tetragonal Ca$_8$LiPd$_3$ (P422, #89)
functional: r2SCAN+D3(BJ)-ATM
unit cell volume (12 atoms): 342.5 Å³

Sn2TiSe5S (Cm)
functional: rev-vdW-DF2
volume of the conventional unit cell (Z = 2): 437.2 Å³

B1 CaTe
functional: revPBE
cell volume V: 269.7 Å³
number of formula units Z: 4

BaSrTi2O6 (Fm-3m)
functional: RPBE
conventional cell volume (40 atoms): 520.0 Å³

tetragonal B$_2$CoLaRu (I-4m2, #119)
functional: HSE06 hybrid DFT
volume of the unit cell: 145.0 Å³
number of atoms in the cell: 10

cubic ordered Cs$_{0.25}$Rb$_{0.75}$Au (Pm-3m, #221)
functional: DFT (PBE)
conventional cell volume (8 atoms): 375.0 Å³

tetragonal MoRhTa$_4$ (P4/mmm, #123)
functional: r2SCAN meta-GGA
unit-cell volume (Z = 1): 101.0 Å³

rhombohedral AuPSr$_2$ (R-3m, #166)
functional: r2SCAN meta-GGA
conventional cell volume (hexagonal axes, 12 atoms): 378.4 Å³